First-principles data

We ran HSE06 on ZrNbMoP3 [R3, #146] (remark: without LO-TO splitting) and found that its highest zone-center phonon frequency is 400 cm-1.

We ran HISS on ZrNiCuSi2 [I-4m2, #119] (remark: without LO-TO splitting) and found that its highest zone-center phonon frequency is 519 cm-1.

When La5CSe4 [I4, #79] is calculated with PBEsol (remark: without LO-TO splitting), the highest zone-center phonon frequency is 287 cm-1.

We ran r2SCAN+U on Ba10MnRu4O20 [I4/mmm] (remark: without LO-TO splitting) and found that its highest zone-center phonon frequency is 555 cm-1.

When CdLa3O [Pm-3m] (-1% uniaxial strain along [110]) is calculated with HSE06 (remark: without LO-TO splitting), the highest zone-center phonon frequency is 344 cm-1.

When LaRuF6 [Fm-3m, #225] is calculated with r2SCAN (remark: has imaginary modes; without LO-TO splitting), the highest zone-center phonon frequency is 622 cm-1.

We ran r2SCAN+D3(BJ) on BeZn3Te4 [P-4m2, #115] (remark: without LO-TO splitting) and found that its highest zone-center phonon frequency is 464 cm-1.

When Ba2ZnSeO6 [Fm-3m, #225] (+2.4% biaxial strain in the (001) plane) is calculated with vdW-DF3-opt1 (remark: without LO-TO splitting), the highest zone-center phonon frequency is 598 cm-1.

We ran r2SCAN on BaSnF6 [Fm-3m, #225] (+1.6% biaxial strain in the (001) plane, other dimensions held) (remark: without LO-TO splitting) and found that its highest zone-center phonon frequency is 585 cm-1.

When FeNi2Ge [Fm-3m, #225] is calculated with MACE-MPA-0 (machine-learned potential) (remark: without LO-TO splitting), the highest zone-center phonon frequency is 206 cm-1.

When Ga3AlN4 [I-42m, #121] (+2.4% biaxial strain in the (001) plane) is calculated with r2SCAN (remark: without LO-TO splitting), the highest zone-center phonon frequency is 693 cm-1.

We ran PBEsol on MgGeP2 [I-42d, #122] (-1% biaxial strain in the (100) plane) (remark: without LO-TO splitting) and found that its highest zone-center phonon frequency is 385 cm-1.

When MgFeAlO4 [P4122] is calculated with r2SCAN+U (remark: without LO-TO splitting), the highest zone-center phonon frequency is 718 cm-1.

We ran PET-OMAD-S+D3(BJ) (machine-learned potential) on Zn2Pb3Te5 [I-4m2] (remark: without LO-TO splitting) and found that its highest zone-center phonon frequency is 178 cm-1.

We ran r2SCAN on La3Ga3Al2SnO14 [P321, #150] (remark: without LO-TO splitting) and found that its highest zone-center phonon frequency is 820 cm-1.

We ran SOGGA on BSi2As [I-42d, #122] (+0.75% biaxial strain in the (001) plane) (remark: without LO-TO splitting) and found that its highest zone-center phonon frequency is 744 cm-1.